First-principles data

Task: estimate the r2SCAN+rVV10 result for amorphous Ge3Sb2Te6 (remark: a learned potential made the glass; its conductivities tend to be high).
Answer: Cahill-Watson-Pohl minimum thermal conductivity at T = 300 K 0.26 W m-1 K-1, high-temperature minimum thermal conductivity (Cahill model) 0.27 W m-1 K-1, longitudinal wave velocity 2.36 km s⁻¹ and transverse acoustic velocity 1.29 km s⁻¹

Task: estimate the r2SCAN result for monoclinic Al2Ca2Cu3 in C2/m.
Answer: absolute value of eQV_zz/h at the aluminum nucleus 6.54 MHz and position of the highest-frequency peak in the aluminum NQR spectrum 1.80 MHz